Calculated properties

r2SCAN predicts that trigonal CrPaOsO$_6$ (P-31c, #163) has a Curie temperature of 236 K, a mean field temperature of 317 K, a Curie Weiss temperature of -266 K, a magnon bandwidth of 99 meV, a spin wave stiffness of 860 meV Å² and an exchange stiffness of 3.3 pJ/m.

r2SCAN+SOC gives tetragonal Ti$_2$TaPt$_9$ (P4/mmm, #123) an orbital moments (spins along c, Ti) of 0.006 μB, an orbital moments (spins along c, Ta) of -0.013 μB and an orbital moments (spins along a, Ti) of 0.011 μB.